MnNi3Pt12 [P4/mmm] by r²SCAN => mean Bader charge (Mn) 1.14 e, mean Bader charge (Ni) 0.55 e, mean Bader charge (Pt) -0.23 e
Sc3Ga2 [P4/mbm] by r²SCAN => mean Bader charge (Sc) 1.28 e, mean Bader charge (Ga) -1.93 e
La3Zn2Si2 [C2/m] by r²SCAN => mean Bader charge (La) 1.26 e, mean Bader charge (Zn) -0.65 e, mean Bader charge (Si) -1.24 e
Mg7Ag2 [P-3m1] by r²SCAN => mean Bader charge (Ag) -2.99 e
TiNbPd2 [Pmmm] by r²SCAN => mean Bader charge (Ti) 1.24 e, mean Bader charge (Nb) 0.86 e, mean Bader charge (Pd) -1.05 e
Y3Ru2Hg [P4/mmm] by r²SCAN => mean Bader charge (Y) 1.53 e, mean Bader charge (Ru) -1.73 e, mean Bader charge (Hg) -1.14 e
CsTlMgBr4 [P21/m] by r2SCAN+rVV10 => mean Bader charge (Cs) 0.86 e, mean Bader charge (Tl) 0.70 e, mean Bader charge (Mg) 1.68 e, mean Bader charge (Br) -0.81 e
LaRhTl [P-62m] by r²SCAN => mean Bader charge (La) 1.43 e, mean Bader charge (Rh) -1.10 e, mean Bader charge (Tl) -0.33 e
Rh4IrZn [Pmmm] by r²SCAN => mean Bader charge (Rh) -0.08 e, mean Bader charge (Ir) -0.14 e, mean Bader charge (Zn) 0.45 e
Ti2GaAl2 [P4/m] by r²SCAN => mean Bader charge (Ti) 0.90 e, mean Bader charge (Ga) -1.14 e, mean Bader charge (Al) -0.33 e
Zr10GaSb6 [P-31m] by r²SCAN => mean Bader charge (Zr) 1.13 e, mean Bader charge (Ga) -1.46 e, mean Bader charge (Sb) -1.64 e
Y2MgRh2 [C2/c] by r²SCAN => mean Bader charge (Y) 1.56 e, mean Bader charge (Mg) 1.35 e, mean Bader charge (Rh) -2.24 e
antifluorite dipotassium hexachlororhenate by r2SCAN+rVV10 => mean Bader charge (K) 0.89 e, mean Bader charge (Re) 1.81 e, mean Bader charge (Cl) -0.60 e
NaFeTiS3 [P21/m] by r²SCAN => mean Bader charge (Na) 0.88 e, mean Bader charge (Fe) 0.77 e, mean Bader charge (Ti) 1.73 e, mean Bader charge (S) -1.13 e
Cs2YF5 [P4/mmm] by r²SCAN => mean Bader charge (Cs) 0.93 e, mean Bader charge (Y) 2.35 e, mean Bader charge (F) -0.84 e
CuNiSbS4 [Imma] by r²SCAN => mean Bader charge (Cu) 0.60 e, mean Bader charge (Ni) 0.86 e, mean Bader charge (Sb) 1.65 e, mean Bader charge (S) -0.78 e
Pt3Au5 [Cmmm] by r²SCAN => mean Bader charge (Pt) -0.08 e, mean Bader charge (Au) 0.05 e
ScAu2Al4 [Pnma] by r²SCAN => mean Bader charge (Sc) 1.49 e, mean Bader charge (Au) -3.69 e, mean Bader charge (Al) 1.47 e
NbNiP [Pnma] by r²SCAN => mean Bader charge (Nb) 1.21 e, mean Bader charge (Ni) -0.11 e, mean Bader charge (P) -1.09 e
TaNi2Cu [Pmmn] by r²SCAN => mean Bader charge (Ta) 1.33 e, mean Bader charge (Ni) -0.51 e, mean Bader charge (Cu) -0.30 e
petalite (LiAlSi4O10) by r²SCAN => mean Bader charge (Li) 0.90 e, mean Bader charge (Al) 2.59 e, mean Bader charge (Si) 3.37 e, mean Bader charge (O) -1.69 e
MnInCrO4 [Imma] by r2SCAN+U => mean Bader charge (Mn) 1.50 e, mean Bader charge (In) 1.93 e, mean Bader charge (Cr) 1.86 e, mean Bader charge (O) -1.32 e
BaAu4As3 [P4/mmm] by r²SCAN => mean Bader charge (Ba) 1.35 e, mean Bader charge (Au) -0.27 e, mean Bader charge (As) -0.09 e
monazite-type praseodymium vanadate by r²SCAN => mean Bader charge (Pr) 2.33 e, mean Bader charge (V) 2.25 e, mean Bader charge (O) -1.15 e